| Compound | Symmetry | Theory | Result |
|---|---|---|---|
| WMo3S6Se2 | Pm, No. 6 | PBE+D3(BJ) | unit cell volume 215.5 Å³; number of formula units Z 1 |
| Cd6SSe4Te | P3m1 | PBEsol | conventional cell volume (Z = 1) 343.7 Å³ |
| K2Pb(OH)6 | R-3 | r2SCAN+rVV10 | unit cell volume (hexagonal axes) 477.9 Å³; number of formula units Z 3 |
| TaWSe4 | P-3m1, No. 164 | PBE+D3(BJ) | cell volume 247.5 Å³; number of atoms in the cell 12 |
| MgPt2Si2 | C2/m, No. 12 | HSE06 | volume of the conventional unit cell (Z = 2) 164.0 Å³; volume per atom 16.40 Å³ |
| GaAl3N3As | Pm, No. 6 | PBEsol | unit cell volume (Z = 1) 105.7 Å³ |
| V7Ru | I4/mmm | r2SCAN+rVV10 | unit cell volume (Z = 2) 209.0 Å³ |
| Ca3SbVO7 | I4mm, No. 107 | PET-OMat-S (machine-learned potential) | volume of the conventional unit cell 317.9 Å³; number of atoms in the cell 24 |
| Hf2CO2 | C2/m | r2SCAN+rVV10 | cell volume V 367.8 Å³; number of formula units Z 6 |
| CdCr2GeO6 | R3, No. 146 | PBEsol | cell volume (hexagonal axes) 309.2 Å³; number of formula units Z 3 |
| Zn3HgSe4 | Amm2, No. 38 | PBEsol | unit cell volume 402.4 Å³; number of formula units Z 2; volume per atom 25.15 Å³ |
| PtAuIn3 | P2/m, No. 10 | PET-OMat-S (machine-learned potential) | cell volume (Z = 2) 221.5 Å³ |
| Ga | R-3m, No. 166 | PBEsol | unit cell volume (hexagonal axes) 776.2 Å³; number of atoms in the cell 36 |
| Ru6Al5Sn | Cmmm | SG4 | cell volume V 328.7 Å³; number of atoms in the cell 24 |
| CuInSn2O6 | Amm2 | r2SCAN | unit cell volume (Z = 2) 268.2 Å³ |
| Ba3Hg2Cd2As4 | P-3m1 | WC | unit-cell volume (Z = 1) 302.7 Å³; volume per atom 27.52 Å³ |
| CsVN2 | Fd-3m, No. 227 | vdW-DF3-opt1 | unit cell volume 571.1 Å³; number of formula units Z 8 |
| ordered In0.25Ga0.75Sb | Pmm2, No. 25 | PET-OMAD-S (machine-learned potential) | volume of the unit cell (8 atoms) 239.7 Å³ |
| Ni5Ge | P-1 | SevenNet-l3i5 (machine-learned potential) | unit cell volume 67.36 Å³; number of atoms in the cell 6; volume per atom 11.23 Å³ |
| TiRuSi | Pnma, No. 62 | PET-OMAD-S (machine-learned potential) | volume of the conventional unit cell 169.9 Å³; number of atoms in the cell 12 |
| ordered ZrScIn0.5Ga0.5 | P-6m2, No. 187 | LDA | cell volume V (6 atoms) 120.8 Å³; volume per atom 20.14 Å³ |
| Ba2HgO2Cl2 | C2/m | MACE-MPA-0+D3(BJ) (machine-learned potential) | unit cell volume (14 atoms) 349.3 Å³ |
| BaAuSn2Ge | I4mm, No. 107 | SevenNet-l3i5 (machine-learned potential) | cell volume (10 atoms) 273.3 Å³ |
| SrW2O7 | P-1 | r2SCAN | unit cell volume (80 atoms) 1160 Å³; volume per atom 14.50 Å³ |